DFT results

* Ag4Au4In (I4/mmm): DFT (r2SCAN) interband part of Im ε(ω) at a photon energy of 3 eV 5.7, interband part of Im ε(ω) at a photon energy of 5 eV 3.8
* Sr2InAl3 (Cm): DFT (r2SCAN) interband part of Im ε(ω) at a photon energy of 0.5 eV 22, interband part of Im ε(ω) at a photon energy of 0.75 eV 21, interband part of Im ε(ω) at a photon energy of 1 eV 28, interband part of Im ε(ω) at a photon energy of 1.25 eV 30, interband part of Im ε(ω) at a photon energy of 1.5 eV 26, interband part of Im ε(ω) at a photon energy of 2 eV 31
* Hf2MnRh (P4/mmm): DFT (r2SCAN) interband part of Im ε(ω) at a photon energy of 3 eV 18, interband part of Im ε(ω) at a photon energy of 5 eV 11
* LaNiGa (P2<sub>1</sub>/c): DFT (r2SCAN) interband part of Im ε(ω) at a photon energy of 0.5 eV 59, interband part of Im ε(ω) at a photon energy of 0.75 eV 41, interband part of Im ε(ω) at a photon energy of 1 eV 34, interband part of Im ε(ω) at a photon energy of 1.25 eV 27, interband part of Im ε(ω) at a photon energy of 1.5 eV 22, interband part of Im ε(ω) at a photon energy of 2 eV 21